Simulation summary

When a (100) film of CaPdAuGa2 (about 8 Å thick (on the ordered crystal's own axes), with Cu for the outermost Au) is calculated with r2SCAN meta-GGA, the work function is 3.7 eV.

When YRuPd2B in P4/mmm is calculated with r2SCAN meta-GGA, the volume is 15 Å³ per atom.

When C14H9Cl3N2OS in P-1 is calculated with r²SCAN+rVV10, the energy above hull is 292 meV/atom, the cohesive energy is 5.05 eV/atom and the density is 1.64 g/cm³.

We ran r²SCAN+rVV10 on MoSe4Te4W3 in P3m1 and found that its hole mass (in the ab plane) is 0.60 m_e.

When RbScSnBr6 in P312 is calculated with r²SCAN+rVV10, the electrons per atom (filled shells, Rb 4p) is 6.0, the band centre from the valence band top (filled shells, Rb 4p) is -9.97 eV, the electrons per atom (filled shells, Sc 3d) is 1.5, the electrons per atom (filled shells, Sn 5s) is 2.0, the band centre from the valence band top (filled shells, Sn 5s) is -4.72 eV and the electrons per atom (filled shells, Sn 5p) is 1.4.

When the (001) Ca3Si4Zn4 surface in Immm (terminated by Zn over Si) is calculated with r2SCAN meta-GGA, the work function is 3.7 eV.

We ran r²SCAN with HSE06 band edges on a copper interstitial in ilmenite-type CuO3V in R-3 and found that its transition level above valence band (+1/0) is 1.05 eV and its transition level below conduction band (+1/0) is 0.40 eV.

When Ba3MgGa in Cmcm is calculated with r²SCAN+rVV10, the absorption of a small sphere in water (400 to 700 nm) is 33 μm²/μm³ and the absorption of a small sphere in water (700 to 1350 nm) is 7.2 μm²/μm³.

We ran r²SCAN with HSE06 band edges on nitrogen incorporated on the oxygen sublattice in ErKO2 in R-3m (optimal growth conditions for forming the defect) and found that its formation energy with Fermi level in mid gap is 1.75 eV.

We ran r²SCAN+U shifted to the HSE06 gap on F8Mn2Sn in C2/m and found that its onset of direct absorption at 1 per μm is 4.61 eV, its calculated onset above band gap is 0.61 eV, its onset of direct absorption at 10 per μm is 5.78 eV, its direct absorption at 589 nm is 0.00 per μm and its efficiency of an ideal solar cell 0.5 μm thick by direct absorption is 0.0 %.

We ran r2SCAN meta-GGA on F5Fr2OTlZr in I4mm and found that its field gradient Vzz (Fr) is 8.80 ×10²¹ V/m², its field gradient's asymmetry (Fr) is 0.48, its field gradient Vzz (Tl) is -23.6 ×10²¹ V/m², its field gradient's asymmetry (Tl) is 0.00, its field gradient Vzz (Zr) is -11.9 ×10²¹ V/m² and its field gradient's asymmetry (Zr) is 0.00.

We ran r2SCAN meta-GGA on Fe3NiY2 in R-3m and found that its mean Bader basin volume (Y) is 15.1 Å³, its mean Bader basin volume (Fe) is 16.9 Å³ and its mean Bader basin volume (Ni) is 17.7 Å³.

When GeNRu2Sr2 in Immm is calculated with r2SCAN meta-GGA, the bulk modulus is 93 GPa.

When Fe on Hf's site in HfO2 in Pca21 is calculated with r²SCAN with HSE06 band edges, the transition level above valence band (+1/0) is 1.12 eV, the transition level below conduction band (+1/0) is 4.97 eV, the transition level above valence band (0/-1) is 1.30 eV, the transition level below conduction band (0/-1) is 4.79 eV, the transition level above valence band (-1/-2) is 3.60 eV and the transition level below conduction band (-1/-2) is 2.48 eV.

In the lab, MnO3Si (rhodonite, P-1) shows a refractive index of 1.724 (natural mineral) and a size of the birefringence of 0.014 (natural gem material). When MnO3Si clinopyroxene is calculated with HSE06 hybrid DFT, the electronic permittivity is 3.02, the refractive index is 1.74, the birefringence is 0.032, the reflectance below the gap is 0.073 and the electronic polarisability is 5.53 Å³ per formula unit.

We ran r2SCAN meta-GGA on tetragonal zircon BiVO4 in I41/amd and found that its Debye mean of the sound speeds is 2.67 km/s, its highest sound speed in any direction is 6.78 km/s, its lowest sound speed in any direction is 1.24 km/s, its acoustic impedance of a polycrystal is 33.1 MRayl and its least lattice thermal conductivity at 300 K by Cahill's model is 0.86 W/(m K).